monoclinic Mg4SSeTe2 [Pm]
functional: DFT (PBEsol)
conventional cell volume: 228.4 Å³
number of formula units Z: 1
volume per atom: 28.55 Å³

tetragonal OPbSnSr2 [P4/mmm]
functional: MS1
unit cell volume: 133.4 Å³
number of atoms in the cell: 5

monoclinic Hf3Sb4Y4Zr [C2/m]
functional: GAM
volume of the unit cell: 602.2 Å³
number of formula units Z: 2

Zr3WO8 [P1]
functional: DFT (PBEsol)
cell volume V: 135.2 Å³
number of formula units Z: 1
volume per atom: 11.26 Å³